Ca2Bi2O7 [C2/m, monoclinic]; DFT (r2SCAN); unit cell volume (22 atoms): 386.3 Å³
CuZn2AlSe4 [I-4]; DFT (r2SCAN); cell volume: 354.6 Å³; number of formula units Z: 2